We ran DFT-PBEsol on cubic TiSb (Fm-3m) and found that its unit cell volume (Z = 4) is 168.7 Å³.